Computed values

When ScNaTe2 (space group P-421m) is calculated with PET-OMAD-S (machine-learned potential), the lowest ω_opt(Γ) (< 0 if imaginary) is -57.62 cm⁻¹.

We ran r2SCAN meta-GGA on CuMoTiZr (space group F-43m, cubic) and found that its real permittivity ε′ at 633 nm is -4.5 and its Im(ε) at 633 nm is 26.

When alpha-rhombohedral elemental boron is calculated with r2SCAN+rVV10, the formation energy is 0.0 eV/atom. Measurements on B (amorphous) find a formation enthalpy of 4 kJ/mol (298.15 K).

We ran r2SCAN meta-GGA on ZnInPS (space group R3m) and found that its conduction-band effective mass is 0.15 m_0.

We ran r2SCAN meta-GGA on SnPd3Y4 (space group Pmm2, orthorhombic) and found that its Y-4d N(E_F) per eV per Y atom is 0.96, its Pd-4d N(E_F) per eV per Pd atom is 0.11, its Sn-5s N(E_F) per eV per Sn atom is 0.030 and its Sn-5p N(E_F) per eV per Sn atom is 0.56.

We ran r2SCAN meta-GGA on CuPdLa (space group C2/m, monoclinic) and found that its L* is 75, its a* (CIELAB colour) is -1, its b* is 1 and its CIELAB chroma C* is 2.

When AlGa2NP2 (space group Imm2, orthorhombic) is calculated with DFT (PBEsol), the longitudinal sound speed in the polycrystalline material is 6.807 km/s, the polycrystalline transverse sound velocity is 3.853 km/s and the Debye temperature from elastic constants is 500.1 K.

When LaRhNiSnSb (space group P4/nmm) is calculated with HSE12s+SOC (remark: doubtful), the density of electronic states g(E) within roughly 0.2 eV on either side of the Fermi level is 0.477 states/eV per atom.

We ran r2SCAN+D3(BJ) on Mg2Al2Se5 (space group P-3m1) (at 3 GPa) and found that its cell volume per atom is 22 A^3/atom.

We ran PBE0 on N on O's site next to a vacancy of Al in theta-Al2O3 (space group C2/m) (remark: N_O–v_Al(-4) may not be converged; N_O–v_Al can rearrange into a lower defect; v_Al(-3) may not be converged) and found that its E_b for N_O′ + V_Al′′′ -> (N_O–V_Al)′′′′ (positive means attraction) is -1.32 eV.

When PtSBr2 (space group P21/m) (+1% biaxial strain in the (100) plane) is calculated with r2SCAN+rVV10, the lowest ω_opt(Γ) (< 0 if imaginary) is 36.89 cm⁻¹.

When ScSbS3 (space group P2_1/m, monoclinic) is calculated with r2SCAN+rVV10, the rate of change of the top mode's frequency with pressure is 3.7 cm-1/GPa, the mode gamma of the highest-energy phonon is 0.35, the minimum phonon Gruneisen parameter with a low-frequency cutoff of 50 cm-1 is 0.0 and the bulk modulus (K) is 32 GPa.